{"compound": "trigonal ZnMgO2", "space_group": "P3m1", "method": "SevenNet-l3i5+D3(BJ) (machine-learned potential)", "unit-cell volume [Å³]": 48.13, "number of atoms in the cell": 4}
{"compound": "Cs2MgPbAsP", "space_group": "Pmm2", "method": "GGA-PBEsol", "cell volume (Z = 1) [Å³]": 195.5}
{"compound": "orthorhombic Pt3Pd3V2", "space_group": "Pmmm", "method": "r²SCAN", "cell volume (Z = 1) [Å³]": 116.5, "volume per atom [Å³]": 14.56}
{"compound": "CaZn2", "space_group": "Imma", "method": "r2SCAN0", "volume of the unit cell (12 atoms) [Å³]": 254.4}
{"compound": "tetragonal WVMnO6", "space_group": "P4_2nm", "method": "r2SCAN+U", "cell volume (Z = 2) [Å³]": 195.3}
{"compound": "CsSnSb", "space_group": "C2/m", "method": "GGA-PBEsol", "volume of the unit cell [Å³]": 473.9, "number of atoms in the cell": 12}
{"compound": "hexagonal BeSnSeTe", "space_group": "P6_3mc", "method": "rVV10", "volume of the unit cell (8 atoms) [Å³]": 221.1}
{"compound": "Sc2ZnSnN4", "space_group": "Pm", "method": "r²SCAN", "cell volume V (Z = 1) [Å³]": 112.2}